Calculated properties

Formula	Space group	Case	Method	Result
V3PtN	#221	-	r²SCAN	atomic volume 12.2 Å³/atom
MgCd4SeTe4	#44	-	PBEsol	softest optical mode frequency at q = 0 (negative if unstable) 29.40 cm⁻¹
RuIn3	#136	r²SCAN-relaxed geometry	r²SCANh	calculated minimum direct band gap 1.21 eV
Pd3Sn on AlGaN2(000-1)	-	-	r²SCAN	areal energy density of the interface 1.90 J/m^2
Y(SeO3)F	P21/c	electrons	r²SCAN + spin-orbit coupling	max. power factor/τ (T = 300 K) 12 ×10¹⁰ W/(m K² s); max. power factor/τ (T = 600 K) 23 ×10¹⁰ W/(m K² s); max. power factor/τ (T = 900 K) 29 ×10¹⁰ W/(m K² s)
Ca3Si2O6(OH)2·2H2O	#9	-	r²SCAN	effective mass of electrons at an angle of 10° to the normal of the ab plane 0.47 m0; conduction-band effective mass normal to that direction 0.49 m0
FrKPo4	#123	-	r²SCAN+rVV10	average atomic basin volume of francium from Bader analysis 45.8 Å³; average atomic basin volume of potassium from Bader analysis 23.6 Å³; average atomic basin volume of polonium from Bader analysis 46.9 Å³
MgO	Fm-3m	Al on Mg's site next to Ga on Mg's site	r²SCAN	metastable E(2+/+) - E_VBM 4.72 eV; metastable E(+/0) - E_VBM 4.31 eV